Ca5VO6 [C2/m]
functional: r²SCAN+U
specific heat capacity at 300 K: 0.730 J g⁻¹ K⁻¹